Q: What does vdW-DF-C09 give for GaNaTe₂ (space group P4̄m2)?
A: The unit cell volume is 136.6 Å³, the number of formula units Z is 1 and the volume per atom is 34.14 Å³.

Task: estimate the optB88-vdW result for SSeTe₂Zr₂ (space group Pm).
Answer: unit cell volume 168.6 Å³ and number of formula units Z 1

Task: estimate the rVV10 result for Sr2H4SeS3 (space group Cm).
Answer: unit cell volume 447.3 Å³, number of atoms in the cell 20 and volume per atom 22.37 Å³

Q: What does DFT-r2SCAN give for Al₂CuLiO₄ (space group I4̄)?
A: The unit cell volume (Z = 2) is 167.7 Å³.

Task: estimate the DFT-r2SCAN result for CuKS₃Th (space group Cmcm).
Answer: unit cell volume 602.6 Å³ and number of formula units Z 4

Task: estimate the MACE-MPA-0 (machine-learned potential) result for MoP (space group P6₃/mmc).
Answer: unit cell volume (4 atoms) 57.70 Å³

Q: What does MACE-MPA-0 (machine-learned potential) give for NbO₄Y (space group P2/c)?
A: The unit cell volume is 152.8 Å³, the number of formula units Z is 2 and the volume per atom is 12.73 Å³.

Q: What does MS-PBEl give for Cd₂HfO₄ (space group C2/m)?
A: The unit cell volume (14 atoms) is 198.2 Å³ and the volume per atom is 14.16 Å³.

Q: What does r2SCAN+D3(BJ) give for ClFILa (space group R3m)?
A: The unit cell volume (hexagonal axes) is 332.7 Å³ and the number of formula units Z is 3.

Task: estimate the DFT-r2SCAN result for Al₅Co₄Pt (space group P4/mmm).
Answer: unit cell volume (Z = 1) 118.7 Å³

Q: What does DFT-PBEsol give for LiSSeY (space group R3m)?
A: The unit cell volume (hexagonal axes, 12 atoms) is 250.7 Å³ and the volume per atom is 20.89 Å³.

Task: estimate the DFT-r2SCAN result for ordered NiS₀.₅Se₀.₅ (space group P4₂/mcm).
Answer: unit cell volume (8 atoms) 136.1 Å³ and volume per atom 17.01 Å³

Q: What does DFT-r2SCAN give for AuGaO₂ (space group R3̄m)?
A: The unit cell volume (hexagonal axes) is 145.0 Å³ and the number of atoms in the cell is 12.

Q: What does DFT-HSE06 give for HfNi₄ (space group I4/m)?
A: The unit cell volume is 123.3 Å³ and the number of atoms in the cell is 10.

Q: What does DFT-r2SCAN give for AgAl₆Cu (space group Cmmm)?
A: The unit cell volume is 247.0 Å³ and the number of formula units Z is 2.

Q: What does MACE-MPA-0 (machine-learned potential) give for ScTaO4 (space group C2/c)?
A: The unit cell volume is 272.8 Å³, the number of atoms in the cell is 24 and the volume per atom is 11.37 Å³.